## tetragonal Sn10Y11 in I4/mmm, tetragonal, (001) surface plane, 4 Y termination above Sn
r²SCAN results
E_vac − E_F: 3.1 eV

## a-HfO2 with a CaPd overlayer
r2SCAN with HSE06 band edges results
remark: a learned potential made the glass; doubtful
p-type barrier height: 4.544 eV

## a-HfO2 with a Ba overlayer
r2SCAN with HSE06 band edges results
remark: a learned potential made the glass; doubtful
p-type barrier height: 4.57 eV

## monoclinic Al4Se7Sn in Pc, monoclinic, Mg-on-Al substitution, Wyckoff position 2a (0.5, 0.07, 0.0)
r2SCAN+rVV10 with HSE06 band edges results
(−/0) level relative to the valence band maximum: 0.73 eV
(−/0) level's depth below the conduction band minimum: 2.48 eV

## monoclinic O5PdTe2 in C2/c, monoclinic, (110) surface plane, Te (out of TeO2) termination above O, 2 O (out of TeO2) and Te, from the bulk band edges
r2SCAN+rVV10 results
surface electron affinity (EA): 3.5 eV

## hexagonal C3Si16U20 in P6/mmm, hexagonal
r²SCAN results
crystal density: 11.2 g/cc

## a-C:H (74 at.% C and 26 at.% H, density 2.023 g/cm³)
r2SCAN+rVV10 results
remark: a learned potential made the glass
P: 4.9 GPa

## monoclinic InNa2O12ScSi4 in C2, monoclinic
r²SCAN results
Si 3p electron count per atom (filled states): 0.9
VBM-referenced center of mass of the occupied Si 3p partial DOS: -4.16 eV
O 2p electron count per atom (filled states): 5.1
VBM-referenced center of mass of the occupied O 2p partial DOS: -2.34 eV